Calculations on CaB2C4 (C2) with DFT-r2SCAN yield a volume of the conventional unit cell (14 atoms) of 158.2 Å³.